- Y2Ni3 [Immm, no. 71]: r²SCAN electric field gradient (EFG) V_zz at yttrium nuclei -4.79 ×10²¹ V/m², Y-site field-gradient asymmetry parameter 0.95
- Ti2Ni2Sb [P4/mbm]: r²SCAN L* value 82, redness (a*) -1, CIELAB b* 4, C*_ab 4